DFT results

formula, space group, case, theory, result, measured
Sn3Mg, "Pm-3m, #221", -, r²SCAN, "root-mean-square Fermi speed ⟨v_F²⟩^(1/2) 12.26 10⁵ m/s; ω_p,a 7.28 eV; Drude plasma frequency for E ∥ b 7.28 eV; plasma frequency along the c axis 7.28 eV", -
ordered In1.5Al0.5F3, "Fmmm, #69", conduction electrons, HSE06 with spin–orbit coupling, maximum S²σ/τ at 300 K 21 ×10¹⁰ W/(m K² s); maximum S²σ/τ at 600 K 48 ×10¹⁰ W/(m K² s); maximum S²σ/τ at 900 K 74 ×10¹⁰ W/(m K² s), -
AlMo12Ge3, "Pmmm, #47", -, r²SCAN, heat of formation -0.2 eV/atom, -
lanthanum tantalate, "P2/c, #13", -, HSE, theoretical energy gap 5.5 eV, -
bismuth niobate, "C2/c, #15", +0.75% biaxial strain in the (010) plane, HSE, cell length a 7.194 Å; b 11.16 Å; c-axis length 5.120 Å; density ρ 7.682 g cm⁻³; nearest-neighbor distance averaged over all atoms 1.970 Å; shortest O–neighbor distance in the first coordination shell 1.867 Å, unstrained BiNbO4 (phase not stated): density = 7.297 g/cm³ (from XRD lattice parameters)
Fe3LaBa2O8, "P4/mmm, #123", -, r²SCAN+U, V_zz(Ba) 4.62 ×10²¹ V/m²; Ba quadrupolar asymmetry parameter η_Q 0.00; magnitude of the Ba quadrupole coupling constant 26.4 MHz; highest nuclear quadrupole resonance frequency of barium 13.2 MHz; V_zz(La) -8.08 ×10²¹ V/m²; La quadrupolar asymmetry parameter η_Q 0.00, -
AlCd2CuSe4, "I-42m, #121", -, HSE, theoretical energy gap 1.8 eV, -
Ge2SiAs3, C2/m, "C on As's site, site 4i at 0.04 0 0.33, in the growth that favours it most", r²SCAN+rVV10 with HSE06 band edges, formation energy at the VBM for charge state 0 2.90 eV; formation energy at the VBM for charge state -1 2.94 eV, -
Ir2Ga2Si, P-3m1, -, r²SCAN, color coordinate L* 66; color coordinate a* 5; CIE b* -10; chroma (C*_ab) 11, -
Li4Ge9O20, "C2, #5", -, r²SCAN, energy above the convex hull 32 meV atom⁻¹; cohesive energy 4.87 eV/atom; density ρ 4.50 g cm⁻³, -
C26H20N2O2S4, "P-1, #2", -, r²SCAN+rVV10, atomic volume 10 Å³/atom, -
C14H13AgBF4N5, "P-1, #2", -, r²SCAN+rVV10, m_e* (15° from [100]) 6.8 m₀; electron effective mass at 10° from [11−1] 12 m₀, -